Calculated properties

With r²SCAN, we obtain for ZrMnAs (zirconium manganese arsenide) (#139) an unsigned quadrupole coupling constant (QCC) of Mn of 26.2 MHz, a Mn NQR frequency ν_NQR (highest line) of 7.61 MHz, an electric field gradient Vzz at As of 1.32 ×10²¹ V/m², a η of the EFG at As of 0.00, an unsigned quadrupole coupling constant (QCC) of As of 9.92 MHz and an As NQR frequency ν_NQR (highest line) of 4.96 MHz.
With vdW-DF-cx, we obtain for AlBrI2 (#2) (remark: doubtful: it includes the strain energy of another functional's geometry) a formation enthalpy of -1.2 eV atom⁻¹.
With r²SCAN, we obtain for Fe3Ru3Ag intermetallic (#25) (remark: the magnetic order is undecided) a total magnetic moment per atom of 1.2 μB/atom.
With PBEsol+DMFT, we obtain for Zn substituting for Ni in PtNiCu2 (I4/mmm) (1 in 8) a maximum long-time d-shell magnetic moment in the paramagnetic phase of 0.416 μ_B and a maximum equal-time d-shell moment of 1.019 μ_B.
Calculations on Na2TaW5N8 (sodium tantalum tungsten nitride) (#156) with r²SCAN yield a ρ_calc of 12.40 g/cm^3, an energy above the lowest-energy combination of other phases of 19 meV per atom, a cohesive energy per atom of 6.20 eV atom⁻¹ and a Fermi-level density of states of 0.17 per eV per atom.
With r²SCAN+rVV10, we obtain for BaBiAs (barium bismuth arsenide) (#11) an optical absorption per unit volume of a small spherical particle in water between 400 and 700 nm of 23 μm²/μm³ and an optical absorption per unit volume of a small spherical particle in water between 700 and 1350 nm of 2.9 μm²/μm³.
Calculations on Ca8As5Se (#82) with r²SCAN+rVV10 yield a bare plasma frequency ωpl of 1.65 eV, a root-mean-square Fermi velocity of 2.38 ×10⁵ m/s, a product of resistivity and mean free path of 46.7 ×10⁻¹⁶ Ω m², a min. plasma freq. of 1.65 eV, a maximum plasma energy ħω_p of 1.66 eV and a best-axis ρλ of 46.2 ×10⁻¹⁶ Ω m².
Calculations on Ag3ZnAl3 intermetallic (#160) with r²SCAN yield a worst-axis ρ0λ of 14.0 ×10⁻¹⁶ Ω m².
Calculations on Mg2Ti3O8 (magnesium titanium oxide) (#186) with r²SCAN yield an E_hull of 48 meV per atom, a cohesive energy per atom of 6.31 eV atom⁻¹ and a ρ_calc of 3.76 g/cm^3.
With r²SCAN, we obtain for Ba3Y2Cu2PtO10 (#12) a minimum copper–oxygen bond distance d_min of 1.94 angstrom, a minimum platinum–oxygen bond distance d_min of 2.01 angstrom, a minimum yttrium–oxygen bond distance d_min of 2.25 angstrom and a minimum barium–oxygen bond distance d_min of 2.50 angstrom.
Calculations on Ba4YIr3O12 (barium yttrium iridium oxide) (#12) with r²SCAN (remark: has imaginary modes; may be too low, without LO-TO splitting) yield a frequency of the highest phonon mode of 798 cm-1.
Calculations on CaAgInF6 (P42nm) with r²SCAN with spin–orbit coupling yield a hole-band spin splitting of 4 meV, a spin-splitting coefficient αVB of 0.07 eV Å and a conduction-band spin splitting of 0.00 meV.
Calculations on W2Mo5Cr intermetallic (#10) with r²SCAN yield an avg. Bader vol. (W) of 16.9 Å3, an avg. Bader vol. (Mo) of 15.4 Å3 and an avg. Bader vol. (Cr) of 11.6 Å3.
Calculations on Tl2SiTe2Se (#14) with r²SCAN+rVV10 yield a theoretical band gap of 0.8 eV.
Calculations on CdZnSi2P4 (#82) (at a temperature of 300 K) with r²SCAN yield a lattice thermal conductivity along the a axis of 16 W/m-K, a lattice thermal conductivity along the b axis of 16 W/m-K and a LTC along the c-axis of 15 W/m-K.
Experiment gives LiF (Fm-3m) a = 4 Å (NaCl type, derived from density with Avogadro number 6.2e23, from measured density). Calculations on B1 LiF with vdW-DF3-opt2 yield a lattice parameter a of 4.014 angstrom.